{"compound": "Cs24Cr7O25(TeO3)", "space_group": "P1", "method": "HSE06", "remark": "the magnetic order is undecided", "net moment [μB per formula unit]": 2.00}
{"compound": "FeThGe2", "space_group": "P21/m, no. 11", "method": "r²SCAN", "net moment [μB/formula unit]": 0.00}
{"compound": "GaPrC", "space_group": "Cmcm, no. 63", "method": "r²SCAN", "remark": "4f moments left out", "total magnetic moment [μB per formula unit]": 0.00}
{"compound": "WCaN3", "space_group": "P1, no. 1", "method": "r²SCAN", "net moment [μB/formula unit]": 0.00}
{"compound": "AlMn4Mo3", "space_group": "R-3m, no. 166", "method": "r²SCAN", "total magnetic moment [μB per formula unit]": 8.14}
{"compound": "Co3FeGe", "space_group": "Cmcm, no. 63", "method": "HSE06", "total magnetic moment [μB per formula unit]": 8.02}
{"compound": "In2CdSc", "space_group": "P4/mmm, no. 123", "method": "r²SCAN", "net moment per formula unit [μB]": 0.00}
{"compound": "Be3Au4", "space_group": "R3, no. 146", "method": "r²SCAN", "magnetic moment [μB/formula unit]": 0.00}
{"compound": "IrSr3N3", "space_group": "P63/m, no. 176", "method": "r²SCAN", "magnetic moment [μB/formula unit]": 0.93}
{"compound": "Cu2Sb-type manganese aluminum germanide", "space_group": "P4/nmm, no. 129", "method": "LDA", "net moment [μB/formula unit]": 1.95}
{"compound": "CoMn2S2O4", "space_group": "Cm, no. 8", "method": "rVV10", "remark": "another spin order may be lower", "magnetic moment [μB/formula unit]": 5.07}
{"compound": "zirconium diselenide (ZrSe2)", "space_group": "R-3m, no. 166", "method": "r²SCAN+rVV10", "magnetic moment [μB/formula unit]": 0.00}
{"compound": "Cu3Ba2O4Cl2", "space_group": "I4/mmm, no. 139", "method": "HSEsol", "total spin moment [μB/formula unit]": 1.00}
{"compound": "BiGa2MnO8", "space_group": "Cmmm, no. 65", "method": "HSE06", "remark": "another spin order may be lower", "net moment [μB per formula unit]": 2.00}
{"compound": "BiMn2Sb3", "space_group": "Fmm2, no. 42", "method": "r²SCAN", "remark": "another spin order may be lower", "magnetic moment per formula unit [μB]": 7.00}
{"compound": "AlFeLa2O6", "space_group": "P4/mmm, no. 123", "method": "r²SCAN", "remark": "doubtful; another spin order may be lower", "net moment [μB/formula unit]": 4.69}
{"compound": "SrLa2Te4", "space_group": "I-42d", "method": "r²SCAN+rVV10", "net moment per formula unit [μB]": 0.00}
{"compound": "rutile-type chromium dioxide", "method": "PBE+D3", "net moment [μB/formula unit]": 2.00}
{"compound": "V2RuO6", "space_group": "P42/mnm, no. 136", "method": "r²SCAN+U", "net magnetic moment per formula unit [μB]": 4.00}
{"compound": "rubidium hexafluoroantimonate (RbSbF6)", "space_group": "Fm-3m, no. 225", "method": "PBE", "magnetic moment [μB per formula unit]": 0.00}
{"compound": "Ga2CuAsSe2", "space_group": "I-4m2, no. 119", "method": "r²SCAN+rVV10", "net magnetic moment per formula unit [μB]": 0.00}
{"compound": "Mo2RhCsTe6", "space_group": "P-1, no. 2", "method": "r²SCAN+rVV10", "net moment [μB per formula unit]": 0.00}
{"compound": "InMnAsSe", "space_group": "R3m, no. 160", "method": "r²SCAN", "remark": "not the ground state", "total magnetic moment per formula unit [μB]": 5.0}
{"compound": "Bi2Pb2Ca3O12", "space_group": "R-3, no. 148", "method": "r²SCAN", "magnetic moment [μB per formula unit]": 0.00}
{"compound": "YNiGa2", "space_group": "Cmcm", "method": "r²SCAN", "magnetic moment [μB per formula unit]": 0.00}
{"compound": "Pa2CF", "space_group": "R-3m, no. 166", "method": "r²SCAN+rVV10", "net magnetic moment [μB/formula unit]": 0.00}
{"compound": "Re2S3Te", "space_group": "P3m1, no. 156", "method": "PBEsol", "magnetic moment per formula unit [μB]": 0.35}
{"compound": "Ni2Y3Lu3", "space_group": "Pmc21, no. 26", "method": "r²SCAN", "total magnetic moment [μB per formula unit]": 1.18}
{"compound": "cubic spinel calcium ferrite", "method": "r²SCAN+U+rVV10", "net moment [μB/formula unit]": 0.00}
{"compound": "ZrHfI4", "space_group": "Pm, no. 6", "method": "HSE06", "net magnetic moment [μB per formula unit]": 0.00}
{"compound": "Fe3LaSr2O9", "space_group": "P-3m1, no. 164", "method": "SCAN", "remark": "other calculations of this phase find no net moment", "net moment [μB per formula unit]": 12.03}
{"compound": "Hf2AgTe2", "space_group": "I4/mmm, no. 139", "method": "r²SCAN+D4", "remark": "the magnetic order is undecided", "magnetic moment [μB/formula unit]": 0.00}